Computed values

1. Cd₉Al₃Mn₂ [C2, no. 5]: DFT-r2SCAN (remark: another spin order may be lower) net magnetic moment per formula unit 7.18 μB
2. As2O3 [R3c]: DFT-r2SCAN total spin moment per formula unit 0.00 μB
3. TeSeO₄ [P4₂/m, no. 84]: DFT-r2SCAN net magnetic moment 0.00 μB/formula unit
4. PtRh₃Mn₄ [I4/mmm, no. 139]: DFT-r2SCAN (remark: the magnetic order is undecided) net moment 0.00 μB/formula unit
5. CuNi [C2/m, no. 12]: DFT-PBEsol magnetic moment 0.13 μB/formula unit
6. Bi₂VTi₄ [I4/mcm, no. 140]: DFT-r2SCAN magnetic moment 0.00 μB per formula unit
7. NiScY₂ [Pnma, no. 62]: DFT-r2SCAN total spin moment 0.00 μB per formula unit
8. RuFe [P6₃/mmc, no. 194]: DFT-PBE net magnetic moment 0.00 μB per formula unit
9. La3Zn3HfTaO12 [Ia-3]: DFT-r2SCAN total magnetic moment 0.00 μB/formula unit
10. Cu₁₂Sb₄S₁₃ [I4̄3m, no. 217]: vdW-DF-cx magnetic moment 0.00 μB/formula unit
11. Tl2Cd27Be6S35 [P1]: r2SCANh net moment 0.00 μB/formula unit
12. Pd5HgZn2 [I4/mmm]: r2SCAN+rVV10 total magnetic moment 0.00 μB/formula unit
13. VTa₃S₆Se₂ [P3m1, no. 156]: rVV10 (remark: doubtful: a missing or small moment may come from starting with too little spin, or none; another spin order may be lower) net moment 1.17 μB/formula unit
14. AgPt3F18 [R-3]: DFT-r2SCAN (remark: the magnetic order is undecided) net magnetic moment 5.00 μB/formula unit
15. GaAuS₂ [C222, no. 21]: DFT-PBE net moment 0.00 μB/formula unit
16. GaCd₂PN₄ [I4̄, no. 82]: DFT-HSE06 total spin moment 0.00 μB per formula unit